First-principles data

- ZrS in P4/nmm: DFT-HSE06 electronic DOS in a window of about ±0.2 eV centered on the Fermi energy 0.548 states/eV per atom, mean Fermi velocity ⟨v_F⟩ 5.666 10⁵ m/s
- TiNb3Ga4 in Pmm2: DFT-r2SCAN electronic DOS in a window of about ±0.2 eV centered on the Fermi energy 0.382 states/eV per atom, G_VRH 70.96 GPa, E_VRH 185.0 GPa, ν_H 0.303, polycrystalline longitudinal sound velocity 5.727 km s⁻¹, shear sound speed (polycrystalline) 3.042 km s⁻¹
- LiS8 in Cm, pressure: 4.5 GPa: WC electronic DOS in a window of about ±0.2 eV centered on the Fermi energy 0.195 states/eV per atom
- MgAg4Al2 in R-3m, (0001) surface plane, 13.9-Å-thick slab: DFT-HSE06 electronic DOS in a window of about ±0.2 eV centered on the Fermi energy 0.235 states/eV per atom
- IrCu in P4/nmm, on the lattice of AgCu: r²SCAN+SOC electronic DOS in a window of about ±0.2 eV centered on the Fermi energy 0.741 states/eV per atom, mean Fermi velocity ⟨v_F⟩ 2.836 10⁵ m/s
- Sc3FeO in Pm-3m: DFT-PBEsol electronic DOS in a window of about ±0.2 eV centered on the Fermi energy 1.123 states/eV per atom, spin polarization near the Fermi level 19.69 %, G_VRH 51.03 GPa, E_VRH 132.2 GPa, elastic stiffness c11 154.7 GPa, elastic stiffness c12 83.80 GPa
- VAu in P4/mmm, on the lattice of VPt: optB86b-vdW electronic DOS in a window of about ±0.2 eV centered on the Fermi energy 1.258 states/eV per atom, mean Fermi velocity ⟨v_F⟩ 3.428 10⁵ m/s, free-carrier plasma energy averaged over all directions 6.000 eV, in-plane Drude plasma frequency 6.379 eV, Drude plasma energy ħω_p along the c axis 5.161 eV, direction-averaged ρλ 5.663 10⁻¹⁶ Ω m²
- Sc2SbO2 in I4/mmm: DFT-HSE06 electronic DOS in a window of about ±0.2 eV centered on the Fermi energy 0.091 states/eV per atom